Computed values

NbCrTe4 (space group P2/m, No. 10) / r2SCAN+rVV10 / size of the spin moment per chromium atom with spin-orbit interaction included: 2.95 μB
Cu5ScO4 (space group P4/mmm) / r²SCAN / formation energy: -1.1 eV atom⁻¹
Ba8Ge2Si (space group C2/m, No. 12) / r²SCAN / C46: -1.9 GPa
amorphous Si0.8Ge0.2O2 on 4H-SiC / r2SCAN with hybrid band edges (remark: a learned potential made the glass) / VBO (barrier for holes from 4H-SiC into Si0.8Ge0.2O2): 3.463 eV
CdZnTiSe4 (space group I-4) / PBEsol / calculated lowest direct band-gap energy E_dir: 1.453 eV
Y4LaSb5 (space group Immm, No. 71) / r2SCAN+rVV10 / product of resistivity and electron mean free path along the least favourable axis: 85.9 ×10⁻¹⁶ Ω m²
VTl3Se4 (space group I-43m, No. 217) / r2SCAN+rVV10 / density ρ: 7.02 g cm⁻³ / energy relative to the most stable decomposition products: -52 meV/atom / cohesion energy: 3.47 eV atom⁻¹
In3YS6 (space group P2_1/m, No. 11), In_Y center / r2SCAN with HSE06 band edges / ZPL (h⁺ capture at q = -1): 1.47 eV / Franck-Condon shift d_FC for capture of a hole by a center of charge -1: 0.32 eV / average phonon energy for hole capture in charge state -1: 28 meV / Huang–Rhys factor (lower bound) for hole capture in the -1 charge state: 11.5 / classical NMP hole-capture barrier (initial charge state -1): 1.01 eV / luminescence band maximum for radiative capture of a hole by the defect with charge -1: 1.14 eV
Bi2Pt7PdP2 (space group I4/mmm, No. 139) / r²SCAN / product of resistivity and electron mean free path along the least favourable axis: 26.0 ×10⁻¹⁶ Ω m²
Lu2Ta3N4 (space group I4/mmm) / r2SCAN, harmonic / highest r2SCAN phonon frequency: 690 1/cm / lowest cell-doubling phonon frequency (r2SCAN, negative if imaginary): 21 1/cm / first phonon bandgap edge ratio f_upper/f_lower from r2SCAN (1 when no gap exists): 1.29
parawollastonite-type CdSiO3, +2% uniaxial strain along [010], other dimensions held / r²SCAN / energy relative to the unstrained structure: 3.449 meV/atom / tension-positive uniaxial stress: 4.205 GPa
Al3GaN3P (space group Cm, No. 8) / HSE06 / calculated lowest direct band-gap energy E_dir: 0.684 eV
C4H5EuN2O7S (space group P2_1/c, No. 14) / r2SCAN+rVV10 / C44: 11.4 GPa / C55: 21.8 GPa / C66: 6.2 GPa / C15: 8.9 GPa / C25: 1.7 GPa / C35: 4.9 GPa
InMg2PN4 (space group Pmn2_1, No. 31), N_In center, in equilibrium with the phases into which the crystal would decompose / r2SCAN with HSE06 band edges / defect formation energy with E_F halfway between the VBM and CBM: 5.71 eV
Au3Y (space group Pm-3n, No. 223) / r²SCAN / DOS(E_F): 0.12 per eV per atom
alpha-V2Pb3O8 / r²SCAN / calculated smallest same-k valence-to-conduction gap with SOC: 3.06 eV
cuprite (Cu2O), at 8 GPa / PBEsol / lowest zone-centre optic mode frequency (negative when imaginary): 61.01 1/cm
Rb3BAs2 (space group C2/c, No. 15), +5.4% shear strain between [001] and [010] / HLE16 / average high-frequency dielectric constant: 3.572 / directionally averaged long-wavelength refractive index: 1.890
TaTmSr2O6 (space group P2_1/c, No. 14), (0 0 1) surface, top layer 2 O, then TmTa, from the bulk band edges / HSE06 (remark: 4f levels left out) / surface EA: 1.2 eV
MgB2O4 (space group C2/c, No. 15), (1 0 0) surface / r²SCAN / surface energy: 0.5 J/m²
Rb4NaMn3Br12 (space group Im-3m) / r2SCAN+U+rVV10 / η of the EFG at Mn: 0.00 / magnitude of C_Q(Mn): 28.4 MHz / highest pure quadrupole resonance frequency of manganese: 8.51 MHz
cubic zinc selenide (110) covered by trigonal magnesium chloride (0001) / r2SCAN+rVV10 / work per unit area to separate the interface into two free surfaces: 0.15 J/m² / shortest distance across the interface: 3.42 Å / dipole potential step across the interface: -0.06 eV
MnC6O6N2H6S2F6 (space group P-1, No. 2) / r2SCAN+U+rVV10 / C11: 30.1 GPa / C12: 12.9 GPa / C13: 6.7 GPa / C22: 26.6 GPa / C23: 6.0 GPa / C33: 20.8 GPa
Al2SrRa2As4 (space group C2/m, No. 12) / PET-MAD-S 1.6 (machine-learned potential) / formation energy: -1.1 eV atom⁻¹